| Formula | Space group | Functional | Remark | Result |
|---|---|---|---|---|
| SrLaWReN6 | R3, rhombohedral | r2SCAN meta-GGA | - | unit cell volume (hexagonal axes) 388.8 Å³; number of formula units Z 3 |
| NaCu2CoF6 | P1 | r2SCAN+U | - | unit cell volume (Z = 1) 121.0 Å³; volume per atom 12.10 Å³ |
| titanite-type CaAlTaO5 | - | r2SCAN meta-GGA | - | unit cell volume 402.9 Å³; number of atoms in the cell 32 |
| Tl2HfCl4Br2 | C2/m | rMS-RPBEl | doubtful: it relaxed to a cell whose proportions differ from the given one's by over 8% | unit cell volume (18 atoms) 699.9 Å³; volume per atom 38.88 Å³ |
| Lu2ScF9 | R-3, rhombohedral | GGA-PBEsol | - | unit cell volume (hexagonal axes) 472.7 Å³; number of formula units Z 3 |
| LaLuCu4 | P6/mmm | r2SCAN meta-GGA | - | unit cell volume (6 atoms) 112.6 Å³ |
| AgInGeS4 | I-4, tetragonal | r2SCANh | - | unit cell volume 328.4 Å³; number of atoms in the cell 14; volume per atom 23.46 Å³ |
| V3CAs | Cmcm, orthorhombic | r2SCAN meta-GGA | - | unit cell volume (20 atoms) 239.6 Å³ |
| NaCuS | P63/mmc, hexagonal | optB88-vdW | - | unit cell volume (Z = 2) 110.8 Å³ |
| EuH2S2 | P-3m1, trigonal | r2SCAN+rVV10 | - | unit cell volume 102.0 Å³; number of formula units Z 1 |
| K2NiF4-type K2CoF4 | I4/mmm | r2SCAN meta-GGA | - | unit cell volume (Z = 2) 214.2 Å³ |
| ZrPt6Si4 | P-6m2, hexagonal | HSE06 hybrid DFT | - | unit cell volume (Z = 1) 166.5 Å³ |
| (C2H10N2)Br2 | C2/m, monoclinic | r2SCAN+rVV10 | - | unit cell volume (32 atoms) 335.0 Å³ |
| Sr2HfS4 | Pbam | r2SCAN meta-GGA | - | unit cell volume 349.7 Å³; number of formula units Z 2 |
| Ru3OsSi4 | R3, rhombohedral | r2SCAN meta-GGA | - | unit cell volume (hexagonal axes) 314.9 Å³; number of formula units Z 3 |
| V2RuPt | Cmmm | r2SCAN meta-GGA | - | unit cell volume 220.8 Å³; number of formula units Z 4 |